Computed values

When CaMg5Ga2 in Immm, No. 71 is calculated with r²SCAN, the phonon energy below which half of the resistivity at 77 K lies is 13 meV.
When O-site F in Ruddlesden–Popper Ba3Sn2O7 (4e (0, 0, 0.31)) is calculated with r2SCAN with HSE06 band edges (remark: further charges may be stable), the transition level above valence band (+1/0) is 3.52 eV and the transition level below conduction band (+1/0) is 0.02 eV.